formula; space group; method; volume per atom [Å3/atom]
trigonal ordered Cd0.5Hg0.5S0.25Te0.75; P3m1, no. 156; HSE06; 32.9